{"formula": "ZrTa", "sg": "Pm-3m", "xc": "EAM (force field)", "conventional cell volume (2 atoms) [Å³]": 40.49}